DFT results

Formula & Symmetry & Method & Remark & Result \\
\hline
Co$_6$ZnCd$_2$Si$_3$ & Cmmm, orthorhombic & r²SCAN+rVV10 & - & cell volume 282.0 Å³; number of atoms in the cell 24 \\
LiScTiRuO$_6$ & P2$_1$, monoclinic & PBEsol & - & cell volume (20 atoms) 200.5 Å³; volume per atom 10.02 Å³ \\
Sr$_4$GeTe$_2$ & I-42d, tetragonal & r²SCANh & - & cell volume (Z = 4) 967.4 Å³ \\
α-molybdenum diboride & - & PET-MAD-S 1.6 (machine-learned potential) & - & cell volume (3 atoms) 26.29 Å³ \\
Ba$_2$V$_2$Se$_2$OF$_2$ & I4/mmm, tetragonal & HSE06 & not the ground state & cell volume 350.4 Å³; number of formula units Z 2 \\
InAlN$_2$ & R3m, rhombohedral & PET-OMAD-S (machine-learned potential) & - & cell volume (hexagonal axes) 310.3 Å³; number of atoms in the cell 24; volume per atom 12.93 Å³ \\
Gd$_6$TeO$_{12}$ & R-3, rhombohedral & HSE06 & - & cell volume (hexagonal axes, Z = 3) 808.8 Å³; volume per atom 14.19 Å³ \\
NaSr2InI6 & R3 & r2SCAN & - & cell volume (hexagonal axes) 1360 Å³; number of formula units Z 3; volume per atom 45.33 Å³ \\
RbSc(SeO$_3$)$_2$ & P6$_3$mc, hexagonal & PBE & - & cell volume 357.0 Å³; number of atoms in the cell 20; volume per atom 17.85 Å³ \\
Hf$_2$TiGeO$_8$ & Cm, monoclinic & r2SCAN & - & cell volume (24 atoms) 310.4 Å³; volume per atom 12.93 Å³ \\
CaPbI$_4$ & P2/m, monoclinic & r²SCAN+rVV10 & - & cell volume 248.4 Å³; number of formula units Z 1 \\
rock-salt LiCl & Fm-3m & PBE+D3(BJ) & - & cell volume (Z = 4) 128.9 Å³ \\
TaNbC2 & R-3m & r2SCAN & - & cell volume (hexagonal axes) 134.2 Å³; number of formula units Z 3; volume per atom 11.18 Å³ \\
Dy$_2$Ni$_3$B$_6$ & Cmmm, orthorhombic & r2SCAN & - & cell volume (Z = 2) 229.5 Å³; volume per atom 10.43 Å³ \\
AgGa$_2$AsTe$_2$ & I-4m2, tetragonal & r2SCAN & - & cell volume 334.6 Å³; number of atoms in the cell 12; volume per atom 27.88 Å³ \\
CuHf3N4 & Pm-3m & r2SCAN & - & cell volume 89.57 Å³; number of formula units Z 1; volume per atom 11.20 Å³ \\
YFe2Ge2 & I4/mmm & PBEsol & doubtful: it relaxed to a cell whose proportions differ from the given one's by over 8% & cell volume 154.5 Å³; number of atoms in the cell 10; volume per atom 15.45 Å³ \\
SrRhSn & Pnma, orthorhombic & PBEsol & - & cell volume 276.4 Å³; number of atoms in the cell 12 \\
Sr$_2$SnTiO$_6$ & P4/mmm, tetragonal & PBE & - & cell volume 131.1 Å³; number of formula units Z 1 \\
Fe6Ga & R-3m & r2SCAN & - & cell volume (hexagonal axes) 250.3 Å³; number of formula units Z 3 \\
Ca$_2$RhSi & Amm2, orthorhombic & PBEsol & - & cell volume 187.4 Å³; number of formula units Z 2; volume per atom 23.43 Å³ \\
BaCaYNbO6 & F-43m & MACE-MPA-0 (machine-learned potential) & - & cell volume (40 atoms) 607.6 Å³ \\
RbNaRuO$_3$ & C2/c, monoclinic & r2SCAN & - & cell volume (Z = 4) 361.0 Å³ \\
SrCu$_2$Si$_2$ & Fmmm, orthorhombic & PET-OMAD-S (machine-learned potential) & - & cell volume 336.6 Å³; number of atoms in the cell 20 \\